Calculated properties

At4CaSr [P2/m, #10] was studied in r2SCAN shifted to the HSE06 gap + SOC, where its direct absorption onset at α = 1 μm⁻¹ equals 3.01 eV, its computed absorption onset energy minus bandgap equals 0.15 eV, its direct absorption onset at α = 10 μm⁻¹ equals 3.84 eV, its optical absorption coefficient for vertical transitions at a wavelength of 589 nm equals 0.00 per μm and its theoretical maximum power conversion efficiency of a 0.5 μm thick solar cell from direct absorption equals 4.5 %. rock-salt MnTe [Fm-3m, #225] was studied in r2SCAN + SOC, where its anisotropy constant K equals -0.67 MJ/m³ and its MAE equals -0.20 meV per magnetic atom.